| formula | space group | theory | remark | result |
|---|---|---|---|---|
| Si2P2H7 | P-1 | r2SCAN | - | conventional cell volume (Z = 2) 344.1 Å³ |
| Sr4AgAu2Bi intermetallic | R-3m | PET-OMat-S (machine-learned potential) | - | volume of the unit cell (hexagonal axes, 24 atoms) 752.7 Å³ |
| LuAu intermetallic | Cmcm | PBE | - | cell volume 182.4 Å³; number of atoms in the cell 8; volume per atom 22.80 Å³ |
| Pb2SiN2Cl2 | C2/m | PBE | doubtful | conventional cell volume 322.7 Å³; number of atoms in the cell 14 |
| Pt2S3Se | P3m1 | PBE+D3(BJ) | - | volume of the unit cell 107.2 Å³; number of formula units Z 1 |
| LiBa2AlSi2 | P-4m2 | PBE | - | volume of the unit cell (Z = 1) 156.7 Å³ |
| Nb2Cu2B (niobium copper boride) | P4/m | r2SCAN | - | unit cell volume 1041 Å³; number of atoms in the cell 80 |
| CuBiSeTe | R3m | PBEsol | - | unit cell volume (hexagonal axes) 360.0 Å³; number of atoms in the cell 12 |
| Sn2TeSe | R3m | r2SCAN+rVV10 | - | volume of the conventional unit cell (hexagonal axes) 373.9 Å³; number of formula units Z 3 |
| Mn5Au intermetallic | Cmmm | PBEsol | - | conventional cell volume 145.2 Å³; number of formula units Z 2; volume per atom 12.10 Å³ |
| La2RhIrP2O2 | P-4m2 | r2SCAN | - | unit cell volume 139.2 Å³; number of formula units Z 1 |
| K2Na2OI2 | I4/mmm | MACE-MPA-0 (machine-learned potential) | - | unit cell volume 449.1 Å³; number of formula units Z 2; volume per atom 32.08 Å³ |